r2SCAN meta-GGA run on Zr2ZnAl (space group I4/mmm) finished: unit cell volume = 150.4 Å³, number of atoms in the cell = 8